{"compound": "Mn5Cr3Co4Ge4", "space_group": "P-43m", "method": "MS-PBEl", "remark": "doubtful; another spin order may be lower", "net moment [μB/formula unit]": 9.00}
{"compound": "ErNiC2", "space_group": "Amm2", "method": "PBEsol+SOC", "remark": "other calculations of this phase find no net moment", "magnetic moment [μB/formula unit]": 2.44}